DFT results

At the DFT (r2SCAN) level, ZrFeCoP$_2$ (zirconium iron cobalt phosphide) [I$\bar{4}$m2] shows a zirconium 4d occupation number per atom of 3.2, a band center ε_4d − E$_F$ of occupied Zr states of -3.13 eV, an iron 3d occupation number per atom of 7.1, a band center ε_3d − E$_F$ of occupied Fe states of -2.16 eV, a cobalt 3d occupation number per atom of 8.0 and a band center ε_3d − E$_F$ of occupied Co states of -2.29 eV.

According to DFT (r2SCAN), Ba2AuSi3 [Fmmm] has a barium 5p occupation number per atom of 6.0, a band center ε_5p − E$_F$ of occupied Ba states of -13.71 eV, a gold 5d occupation number per atom of 9.7, a band center ε_5d − E$_F$ of occupied Au states of -5.12 eV, a silicon 3p occupation number per atom of 3.4 and a band center ε_3p − E$_F$ of occupied Si states of -2.85 eV.

According to r2SCAN+rVV10, BaZrSe3 [Pm-3m] has a barium 5p occupation number per atom of 6.0, a centre of gravity of the occupied Ba 5p states with respect to the top of the valence band of -13.58 eV, a zirconium 4d occupation number per atom of 2.8, a selenium 4p occupation number per atom of 4.9 and a centre of gravity of the occupied Se 4p states with respect to the top of the valence band of -2.47 eV.

According to r2SCAN+rVV10, Sr3CaIr [C2/c] has an iridium 5d occupation number per atom of 9.0 and a band center ε_5d − E$_F$ of occupied Ir states of -1.75 eV.

At the r2SCAN+rVV10 level, C$_8$H$_8$F$_4$I$_2$N$_2$ [P2$_1$/c] shows an iodine 5p occupation number per atom of 4.9, a centre of gravity of the occupied I 5p states with respect to the top of the valence band of -0.81 eV, a fluorine 2p occupation number per atom of 5.2 and a centre of gravity of the occupied F 2p states with respect to the top of the valence band of -5.88 eV.

According to DFT (r2SCAN), SrSc$_4$Pd$_5$ intermetallic [P4/mmm] has a scandium 3d occupation number per atom of 1.7, a band center ε_3d − E$_F$ of occupied Sc states of -2.44 eV, a palladium 4d occupation number per atom of 9.3 and a band center ε_4d − E$_F$ of occupied Pd states of -3.52 eV.

According to DFT (r2SCAN), LuGaF$_6$ (lutetium gallium fluoride) [Fm$\bar{3}$m] has a gallium 4p occupation number per atom of 0.5, a centre of gravity of the occupied Ga 4p states with respect to the top of the valence band of -3.68 eV, a fluorine 2p occupation number per atom of 5.6 and a centre of gravity of the occupied F 2p states with respect to the top of the valence band of -2.03 eV.

At the DFT (r2SCAN) level, KC$_3$O$_4$N$_5$ [P2$_1$/c] shows a potassium 3p occupation number per atom of 6.0, a centre of gravity of the occupied K 3p states with respect to the top of the valence band of -11.59 eV, a carbon 2p occupation number per atom of 2.2, a centre of gravity of the occupied C 2p states with respect to the top of the valence band of -4.95 eV, an oxygen 2p occupation number per atom of 4.4 and a centre of gravity of the occupied O 2p states with respect to the top of the valence band of -3.75 eV.

At the r2SCAN+rVV10 level, C$_{17}$H$_{15}$BF$_2$N$_2$O$_2$ [P$\bar{1}$] shows a carbon 2p occupation number per atom of 2.8, a centre of gravity of the occupied C 2p states with respect to the top of the valence band of -5.23 eV, a hydrogen 1s occupation number per atom of 0.7, a centre of gravity of the occupied H 1s states with respect to the top of the valence band of -6.08 eV, a boron 2p occupation number per atom of 1.0 and a centre of gravity of the occupied B 2p states with respect to the top of the valence band of -7.69 eV.

According to DFT (r2SCAN), BaRuZnGa$_2$ intermetallic [P4/mmm] has a barium 5p occupation number per atom of 5.9, a band center ε_5p − E$_F$ of occupied Ba states of -14.13 eV, a ruthenium 4d occupation number per atom of 7.7, a band center ε_4d − E$_F$ of occupied Ru states of -2.52 eV, a zinc 3d occupation number per atom of 10 and a band center ε_3d − E$_F$ of occupied Zn states of -7.17 eV.

According to r2SCAN+rVV10, NaAu$_2$Sb$_2$ (sodium gold antimonide) [C2/m] has a gold 5d occupation number per atom of 9.7, a band center ε_5d − E$_F$ of occupied Au states of -4.61 eV, an antimony 5s occupation number per atom of 1.8, a band center ε_5s − E$_F$ of occupied Sb states of -9.32 eV, an antimony 5p occupation number per atom of 3.6 and a band center ε_5p − E$_F$ of occupied Sb states of -3.04 eV.

According to DFT (r2SCAN), Ce$_2$O(CN$_2$)$_2$ [C2/c] has a cerium 5d occupation number per atom of 1.2, a centre of gravity of the occupied Ce 5d states with respect to the top of the valence band of -5.36 eV, a cerium 4f occupation number per atom of 1.2, a centre of gravity of the occupied Ce 4f states with respect to the top of the valence band of -0.37 eV, a carbon 2p occupation number per atom of 1.9 and a centre of gravity of the occupied C 2p states with respect to the top of the valence band of -7.08 eV.

At the DFT (r2SCAN) level, Ba$_2$In$_4$Ga$_3$Ge (barium indium gallium germanide) [P$\bar{4}$m2] shows a barium 5p occupation number per atom of 5.9, a band center ε_5p − E$_F$ of occupied Ba states of -14.15 eV, an indium 5s occupation number per atom of 1.1, a band center ε_5s − E$_F$ of occupied In states of -5.81 eV, an indium 5p occupation number per atom of 2.1 and a band center ε_5p − E$_F$ of occupied In states of -3.38 eV.

According to DFT (r2SCAN), Ba$_2$PdGa$_3$ intermetallic [Pmm2] has a barium 5p occupation number per atom of 5.9, a band center ε_5p − E$_F$ of occupied Ba states of -13.69 eV, a palladium 4d occupation number per atom of 9.5, a band center ε_4d − E$_F$ of occupied Pd states of -2.83 eV, a gallium 4s occupation number per atom of 1.3 and a band center ε_4s − E$_F$ of occupied Ga states of -6.10 eV.

At the r2SCAN+rVV10 level, C20H10F2N2O2 [P-1] shows a carbon 2p occupation number per atom of 2.6, a centre of gravity of the occupied C 2p states with respect to the top of the valence band of -5.30 eV, a hydrogen 1s occupation number per atom of 0.7, a centre of gravity of the occupied H 1s states with respect to the top of the valence band of -6.28 eV, an oxygen 2p occupation number per atom of 4.1 and a centre of gravity of the occupied O 2p states with respect to the top of the valence band of -5.15 eV.

According to DFT (r2SCAN), ScZrRhPd intermetallic [F$\bar{4}$3m] has a scandium 3d occupation number per atom of 1.7, a band center ε_3d − E$_F$ of occupied Sc states of -2.65 eV, a zirconium 4d occupation number per atom of 2.9, a band center ε_4d − E$_F$ of occupied Zr states of -2.77 eV, a rhodium 4d occupation number per atom of 8.4 and a band center ε_4d − E$_F$ of occupied Rh states of -2.98 eV.

At the r2SCAN+rVV10 level, luzonite-type In$_{0.75}$Ga$_{0.25}$As [P$\bar{4}$3m] shows an arsenic 4s occupation number per atom of 1.5, a centre of gravity of the occupied As 4s states with respect to the top of the valence band of -10.71 eV, an arsenic 4p occupation number per atom of 3.7 and a centre of gravity of the occupied As 4p states with respect to the top of the valence band of -2.67 eV.

At the DFT (r2SCAN) level, Rb2CmF6 [P-62m] shows a fluorine 2p occupation number per atom of 5.6 and a centre of gravity of the occupied F 2p states with respect to the top of the valence band of -1.53 eV.

At the DFT (r2SCAN) level, YMn6GaGe5 [P-6m2] shows a gallium 4p occupation number per atom of 2.3, a band center ε_4p − E$_F$ of occupied Ga states of -3.64 eV, a germanium 4s occupation number per atom of 1.4, a band center ε_4s − E$_F$ of occupied Ge states of -8.90 eV, a germanium 4p occupation number per atom of 3.0 and a band center ε_4p − E$_F$ of occupied Ge states of -3.38 eV.

According to DFT (r2SCAN), YNbON$_2$ [P1] has a nitrogen 2p occupation number per atom of 4.1 and a centre of gravity of the occupied N 2p states with respect to the top of the valence band of -2.23 eV.

At the r2SCAN+U level, layered double perovskite La$_2$CuSnO$_6$ shows a lanthanum 5d occupation number per atom of 1.1, a centre of gravity of the occupied La 5d states with respect to the top of the valence band of -2.79 eV, a lanthanum 4f occupation number per atom of 0.2, a centre of gravity of the occupied La 4f states with respect to the top of the valence band of -1.90 eV, a copper 3d occupation number per atom of 9.2 and a centre of gravity of the occupied Cu 3d states with respect to the top of the valence band of -3.29 eV.

According to r2SCAN+rVV10, C$_{18}$H$_{30}$N$_4$O$_8$S$_2$ [P$\bar{1}$] has a carbon 2p occupation number per atom of 2.7, a centre of gravity of the occupied C 2p states with respect to the top of the valence band of -5.47 eV, a hydrogen 1s occupation number per atom of 0.6, a centre of gravity of the occupied H 1s states with respect to the top of the valence band of -5.62 eV, an oxygen 2p occupation number per atom of 4.7 and a centre of gravity of the occupied O 2p states with respect to the top of the valence band of -3.34 eV.

At the DFT (r2SCAN) level, Na$_5$VO$_4$F$_2$ [Amm2] shows a vanadium 3d occupation number per atom of 3.0, a centre of gravity of the occupied V 3d states with respect to the top of the valence band of -2.57 eV, an oxygen 2p occupation number per atom of 5.0, a centre of gravity of the occupied O 2p states with respect to the top of the valence band of -1.45 eV, a fluorine 2p occupation number per atom of 5.8 and a centre of gravity of the occupied F 2p states with respect to the top of the valence band of -2.23 eV.

According to r2SCAN+rVV10, C$_6$H$_4$CdN$_4$S$_2$ [P2$_1$/m] has a cadmium 4d occupation number per atom of 10, a centre of gravity of the occupied Cd 4d states with respect to the top of the valence band of -7.14 eV, a carbon 2p occupation number per atom of 2.3, a centre of gravity of the occupied C 2p states with respect to the top of the valence band of -4.96 eV, a nitrogen 2p occupation number per atom of 3.5 and a centre of gravity of the occupied N 2p states with respect to the top of the valence band of -3.83 eV.